Crystal & Symmetry & Functional & Bulk modulus [GPa] \\
\hline
tetragonal Au2CuGa & P4/mmm & PET-OMat-S (machine-learned potential) & 112 \\